Ni2ScSbO6 (#146) by r²SCAN+DMFT at 600 K → magnetic ions' share of the states at the poorer edge of the gap by DMFT, taken as 0 if there is no gap or a wide band sets it 1 %
FeRu3 (P63/mmc), double counting: fixed, bands: pbesol, kelvin: 600 by PBEsol+DMFT at 600 K with a fixed double counting → magnetic ions' share of the states at the poorer edge of the gap by DMFT, taken as 0 if there is no gap or a wide band sets it 0.00 %
Zr3MnRuAlO (#216), double counting: fixed, bands: pbesol, kelvin: 600 by PBEsol+DMFT at 600 K with a fixed double counting → magnetic ions' share of the states at the poorer edge of the gap by DMFT, taken as 0 if there is no gap or a wide band sets it 0.00 %
CoNb8Si2Te8 (#5), double counting: fixed, bands: pbesol, kelvin: 600 by PBEsol+DMFT at 600 K with a fixed double counting → magnetic ions' share of the states at the poorer edge of the gap by DMFT, taken as 0 if there is no gap or a wide band sets it 0.00 %
V2Cr2C3 (#63), double counting: fixed, bands: pbesol, kelvin: 600 by PBEsol+DMFT at 600 K with a fixed double counting → magnetic ions' share of the states at the poorer edge of the gap by DMFT, taken as 0 if there is no gap or a wide band sets it 0.00 %
Fe2Rh3Si (C2/m) by r²SCAN+DMFT at 600 K with a fixed double counting → magnetic ions' share of the states at the poorer edge of the gap by DMFT, taken as 0 if there is no gap or a wide band sets it 0.00 %, mean lasting moment of the Fe atoms by DMFT 2.68 μB
LuRu (Pm-3m), double counting: fixed, kelvin: 600 by PBEsol+DMFT at 600 K with a fixed double counting → magnetic ions' share of the states at the poorer edge of the gap by DMFT, taken as 0 if there is no gap or a wide band sets it 0.00 %
V7CrGa4N4 (#164) by PBEsol+DMFT at 600 K → magnetic ions' share of the states at the poorer edge of the gap by DMFT, taken as 0 if there is no gap or a wide band sets it 0.00 %
NbO (#221) by r²SCAN+DMFT at 600 K → magnetic ions' share of the states at the poorer edge of the gap by DMFT, taken as 0 if there is no gap or a wide band sets it 0.00 %
Li2Ni2Si (#166) by r²SCAN+DMFT at 600 K with a fixed double counting → magnetic ions' share of the states at the poorer edge of the gap by DMFT, taken as 0 if there is no gap or a wide band sets it 0.00 %
YCoAl2 (Cmcm) by r²SCAN+DMFT at 600 K with a fixed double counting → magnetic ions' share of the states at the poorer edge of the gap by DMFT, taken as 0 if there is no gap or a wide band sets it 0.00 %
SrCa3Ti3VN8 (#25), double counting: fixed, bands: pbesol, kelvin: 600 by PBEsol+DMFT at 600 K with a fixed double counting → magnetic ions' share of the states at the poorer edge of the gap by DMFT, taken as 0 if there is no gap or a wide band sets it 0.00 %
Mn20Al3C6 (Fm-3m), double counting: fixed, bands: r2scan, kelvin: 600 by r²SCAN+DMFT at 600 K with a fixed double counting → magnetic ions' share of the states at the poorer edge of the gap by DMFT, taken as 0 if there is no gap or a wide band sets it 0.00 %
Zr6MnSb2 (#189), double counting: fixed, kelvin: 600 by PBEsol+DMFT at 600 K with a fixed double counting → magnetic ions' share of the states at the poorer edge of the gap by DMFT, taken as 0 if there is no gap or a wide band sets it 0.00 %, mean lasting moment of the Mn atoms by DMFT 1.10 μB
BiRhO3 (#227), double counting: following, bands: r2scan, kelvin: 600 by r²SCAN+DMFT at 600 K → magnetic ions' share of the states at the poorer edge of the gap by DMFT, taken as 0 if there is no gap or a wide band sets it 0.00 %
LaVMnB6 (Imm2), double counting: fixed, bands: r2scan, kelvin: 600 by r²SCAN+DMFT at 600 K with a fixed double counting → magnetic ions' share of the states at the poorer edge of the gap by DMFT, taken as 0 if there is no gap or a wide band sets it 0.00 %
CaCoN (P42/mmc), double counting: fixed, bands: r2scan, kelvin: 600 by r²SCAN+DMFT at 600 K with a fixed double counting → magnetic ions' share of the states at the poorer edge of the gap by DMFT, taken as 0 if there is no gap or a wide band sets it 0.00 %